First-principles data

We ran DFT-r2SCAN on CaMgAu₂Sn (F222, #22) and found that its atomic volume is 23.0 Å³/atom. We ran HSE06 + SOC on holes in Ba3Zr2TiO9 (P-3m1) and found that its S at carrier concentration 1e+18 cm⁻³ and T = 300 K is 735 μV/K, its S at carrier concentration 1e+19 cm⁻³ and T = 300 K is 537 μV/K, its S at carrier concentration 1e+20 cm⁻³ and T = 300 K is 341 μV/K and its S at carrier concentration 1e+21 cm⁻³ and T = 300 K is 156 μV/K.